First-principles data

Mn5B2Si (I4/mcm) by PBEsol => volume of the unit cell 306.4 Å³, number of formula units Z 4, volume per atom 9.576 Å³